Computed values

Crystal, Symmetry, Functional, Result
zinc aluminum sulfide (ZnAl2S4), I-4, DFT (r2SCAN), unit-cell volume (Z = 2) 291.6 Å³
TaMoN2, P-3m1, DFT-PBE, unit-cell volume 41.96 Å³; number of formula units Z 1; volume per atom 10.49 Å³
AgGaOTe, R3m, DFT (LDA), "unit-cell volume (hexagonal axes, 12 atoms) 213.8 Å³"
MgTiCu2, P4/mmm, DFT (r2SCAN), unit-cell volume (4 atoms) 59.44 Å³; volume per atom 14.86 Å³
Ge3Sn, C2/m, DFT (r2SCAN), unit-cell volume 411.3 Å³; number of atoms in the cell 16
CrNbS2O10, P4, AM05, unit-cell volume (Z = 1) 157.0 Å³; volume per atom 11.22 Å³
RbKTeO3, P-3, DFT (r2SCAN), unit-cell volume 255.5 Å³; number of formula units Z 2
Cu5HgSn2Te4Se4, P-42m, DFT (r2SCAN), unit-cell volume (16 atoms) 417.6 Å³
LaCu, P63/mmc, DFT-PBEsol, unit-cell volume (4 atoms) 96.60 Å³
AgCdAlTe3, C2221, r²SCAN+rVV10, unit-cell volume (24 atoms) 758.4 Å³
molybdenum hemicarbide (Mo2C), Pbcn, r²SCAN+D3, unit-cell volume 147.4 Å³; number of formula units Z 4
Hg2MoO2F4, C2, r²SCAN+rVV10, unit-cell volume (Z = 2) 284.8 Å³
NbBSe, R-3m, rVV10, unit-cell volume (hexagonal axes) 278.0 Å³; number of formula units Z 6
AlGa4N3As2, P1, DFT-PBEsol, unit-cell volume (10 atoms) 149.5 Å³
Cd4HgSeTe4, I4mm, r²SCAN+rVV10, unit-cell volume (20 atoms) 534.9 Å³
MgAgIn2, I4/mmm, DFT (r2SCAN), unit-cell volume (Z = 4) 345.3 Å³
stannic selenide (SnSe2), I4/mcm, DFT (LDA), unit-cell volume 296.7 Å³; number of atoms in the cell 12
LaAl, Cmcm, vdW-DF-cx, unit-cell volume (Z = 8) 410.6 Å³
dititanium nitride (Ti2N), Cmcm, DFT-PBEsol, unit-cell volume (Z = 4) 142.7 Å³
In2GaAlSb4, P-42m, AM05, unit-cell volume 258.4 Å³; number of formula units Z 1
FeF2·2H2O, C2/m, r²SCAN+U+rVV10, unit-cell volume (Z = 2) 153.2 Å³
CsCdAuS2, Cmme, DFT (LDA), unit-cell volume (Z = 4) 517.0 Å³
HfSnSe2Te2, Pm, r²SCAN+D3(BJ), unit-cell volume 353.3 Å³; number of atoms in the cell 12
Cd2Sn3O8, C2/m, DFT (LDA), unit-cell volume 346.1 Å³; number of atoms in the cell 26
Cu2CdSn, P-6m2, PET-OMat-S (machine-learned potential), unit-cell volume (4 atoms) 75.90 Å³
Al2VO5, Pnnm, DFT (r2SCAN), unit-cell volume 368.0 Å³; number of atoms in the cell 32; volume per atom 11.50 Å³
Ti3Ge, Pm-3m, hybrid DFT (HSE06), unit-cell volume 63.69 Å³; number of atoms in the cell 4; volume per atom 15.92 Å³
ferroelectric lithium metatantalate, R3c, DFT-PBE, unit-cell volume (hexagonal axes) 325.6 Å³; number of formula units Z 6
dilithium oxide (Li2O), Pn-3m, WC, unit-cell volume (6 atoms) 73.90 Å³
CsCl-type caesium iodide, Pm-3m, DFT (r2SCAN), unit-cell volume 98.21 Å³; number of atoms in the cell 2; volume per atom 49.10 Å³
Ba7Hf4Nb2O19, I4/mmm, DFT (r2SCAN), unit-cell volume 946.6 Å³; number of formula units Z 2
K4AuBr3, Cmmm, r²SCAN+rVV10, unit-cell volume 562.6 Å³; number of atoms in the cell 16; volume per atom 35.16 Å³